First-principles data

With r²SCAN, we obtain for BaRhSiO6 in P312, #149 (remark: doubtful) a c-axis length of 5.802 angstrom. Calculations on t-elemental selenium (-2% (10-10) biaxial strain) with r²SCAN+D3(BJ) yield a c-axis length of 4.921 angstrom, a ρ_calc of 4.879 g/cm3, an average nearest-neighbour interatomic distance of 2.375 angstrom, a shortest Se–neighbor distance in the first coordination shell of 2.374 angstrom, a maximum distance from Se to its first-shell neighbors of 2.377 angstrom and a strain along the (10-10) plane normal of 3.609 %. Experiment gives unstrained Se (trigonal (A8), P3121) a = 4.364, c = 4.959 Å. Experiment gives unstrained Se (α, blue, hexagonal, P3121) a density of 4.79 g/cm³ (293 K).